Calculated properties

monoclinic Cu₂Mg(PO₄)₂ (P2₁/c) by harmonic phonons (r2SCAN+U, with PBEsol+U's Born charges) → upper limit over lower limit of the lowest-frequency gap in the r2SCAN+U phonon spectrum (set to 1 without a gap) 1.08, phonon zero-point energy E_ZP from r2SCAN with a Hubbard U correction 87.7 meV/atom, vibrational entropy at 298 K (r2SCAN+U) 217 J/(mol K), C_V at 298 K (harmonic, r²SCAN+U) 217 J/(mol K)
monoclinic CaV₂O₄ (P2₁) by harmonic phonons (r2SCAN+U, with PBEsol+U's Born charges) → upper limit over lower limit of the lowest-frequency gap in the r2SCAN+U phonon spectrum (set to 1 without a gap) 1, phonon zero-point energy E_ZP from r2SCAN with a Hubbard U correction 67.3 meV/atom, vibrational entropy at 298 K (r2SCAN+U) 121.1 J/(mol K), C_V at 298 K (harmonic, r²SCAN+U) 133.7 J/(mol K)